First-principles data

We ran r2SCAN on the (001) face of ZrGe (zirconium monogermanide) (Pnma, #62) (terminated by Zr over Ge) and found that its outward shift δz of outer Zr atoms with respect to mid-slab is -0.19 Å.